DFT results

| crystal | space group | case | theory | remark | result | experiment |
|---|---|---|---|---|---|---|
| Na6SbP | P-6m2 | - | hybrid DFT (HSE06) | - | calculated least direct gap 0.86 eV; calculated band gap with spin-orbit coupling 0.67 eV; calculated least direct gap with spin-orbit coupling 0.67 eV | - |
| HfSiC2 | Pmc21 | -3.6% biaxial strain in the (001) plane | hybrid DFT (HSE06) | - | calculated band gap 1.04 eV | - |
| tetragonal TaGdSi | No. 129 | - | DFT (r2SCAN) | - | unscreened plasma energy of free electrons 3.70 eV; least unscreened plasma energy over polarisations 1.94 eV; lowest plasmon 16.31 eV; sunlight absorbed by an opaque piece 51 %; daylight through a 10 nm film 23 %; width of hyperbolic range 0.21 eV | - |
| hexagonal AlRh$_{3}$ | No. 194 | - | DFT (r2SCAN) | - | energy of formation -0.50 eV/atom | - |
| tetragonal Al$_{3}$Au$_{4}$AgSr$_{2}$ | No. 115 | - | DFT (r2SCAN) | - | colour CIELAB (L*) 88; colour CIELAB (a*) 0.00; colour CIELAB (b*) 4; colour CIELAB (C*) 4 | - |
| monoclinic YLiSiO$_{4}$ | No. 14 | (12$\bar{1}$) surface, O termination above O and 2 O | DFT (r2SCAN) | - | surface energy 0.99 J/m2 | - |
| B1 scandium monosulfide | - | -0.75% [001] uniaxial strain | optB86b-vdW | - | lowest optical phonon at the zone centre (negative if imaginary) 317.6 cm⁻¹ | - |
| tetragonal TcCa$_{4}$N$_{5}$ | No. 79 | - | DFT (r2SCAN) | - | calculated least direct gap 1.40 eV | - |
| tetragonal Cu$_{3}$CoSc$_{4}$ | No. 123 | -1.2% biaxial strain parallel to (001) | DFT (r2SCAN) | - | density of states within about 0.2 eV of the Fermi level 0.643 states/eV per atom; spin polarisation near the Fermi level 5.55 %; orbital moment of the most magnetic element 0.032 μB; mean in-plane stress, positive in tension -1.649 GPa | - |
| orthorhombic Co$_{7}$Fe | No. 65 | - | DFT (r2SCAN) | - | absorption of a small sphere in water (400 to 700 nm) 15 μm²/μm³; absorption of a small sphere in water (700 to 1350 nm) 4.3 μm²/μm³ | - |
| rhombohedral NaSbTeSe | No. 160 | - | r2SCAN+rVV10 | - | volume 28.1 Å³/atom | - |
| SnPbGe2Te6 | P312 | +1% biaxial strain in the (0001) plane, other dimensions held | r2SCAN+rVV10 | - | lowest optical phonon at the zone centre (negative if imaginary) 25.59 cm⁻¹ | - |
| tetragonal AlInNa$_{2}$Te$_{4}$ | No. 82 | - | PET-OMat-S (machine-learned potential) | doubtful: it relaxed to a cell whose proportions differ from the given one's by over 8% | elastic constant C44 10.63 GPa; Poisson's ratio (Hill average) 0.348; longitudinal speed of sound in a polycrystal 2.812 km/s; transverse speed of sound in a polycrystal 1.359 km/s; elastic Debye temperature 136.0 K | - |
| tetragonal Al$_{3}$RhSr | No. 129 | - | DFT (r2SCAN) | - | unscreened plasma energy of free electrons 3.11 eV; least unscreened plasma energy over polarisations 2.38 eV; lowest plasmon 14.19 eV; plasmonic quality −ε1/ε2 at 633 nm 0.07; sunlight absorbed by an opaque piece 44 %; daylight through a 10 nm film 24 % | - |
| Ru6AlSi5 | Immm | - | DFT (r2SCAN) | - | resistivity times mean free path along worst axis 16.0 ×10⁻¹⁶ Ω m² | - |
| orthorhombic TaTiSi | No. 69 | (111) surface | DFT (r2SCAN) | - | surface energy 2.42 J/m2 | - |
| NiSi2 on ZnS(110) | - | - | r2SCAN with HSE06 band edges | this method failed a lab check: a barrier's change between two contacts on one III–V crystal; this method failed a lab check: a barrier's change between two nitrides or other such compounds on Si or Ge | electron barrier 1.70 eV; hole barrier 1.66 eV | - |
| rhombohedral TiPdNi$_{2}$O$_{6}$ | No. 146 | 600 K | r2SCAN+U | - | lattice thermal conductivity within one 100 nm grain (a) 4.8 W/(m K); lattice thermal conductivity within one 100 nm grain (b) 4.8 W/(m K); lattice thermal conductivity within one 100 nm grain (c) 4.7 W/(m K) | - |
| CuAu-ordered AlGaN$_{2}$ | - | - | r2SCAN with HSE06 band edges | - | p type limit above valence band 0.15 eV; n type limit below conduction band -0.82 eV | - |
| triclinic NiY$_{6}$I$_{10}$ | No. 2 | - | r2SCAN+rVV10 | - | mean Bader charge (Y) 1.71 e; mean Bader charge (Ni) -3.02 e; mean Bader charge (I) -0.73 e | - |
| orthorhombic Ti$_{2}$CoTe$_{5}$ | No. 63 | - | r2SCAN+rVV10 | - | volume 27.2 Å³/atom | - |
| Li3ZrCl7 | Cm | - | r2SCAN+rVV10 | - | mean Bader basin volume (Li) 3.6 Å³; mean Bader basin volume (Zr) 11.7 Å³; mean Bader basin volume (Cl) 34.2 Å³ | - |
| trigonal dimolybdenum carbide | No. 162 | - | hybrid DFT (HSE06) | - | calculated band gap 0.00 eV | Mo2C (phase not stated): band gap = 0 eV (a metal, no gap) |
| K2PdH6 | Fm-3m | - | DFT (r2SCAN) | - | static permittivity 5.5 | - |